Q: What does DFT (r2SCAN) give for ordered Cs₀.₅Rb₀.₂₅K₀.₂₅CdP (#12) ((010) biaxial strain, ε = -2%)?
A: The first-shell Cd bond distance (max.) is 2.550 Å and the relative change in the (010) interplanar spacing is 0.990 %.

Task: estimate the DFT (r2SCAN) result for ordered Cd₀.₂Zn₀.₈O (#71) (under uniaxial strain of +3% in the [010] direction).
Answer: first-shell Cd bond distance (max.) 2.300 Å and mean strain normal to the load axis -0.979 %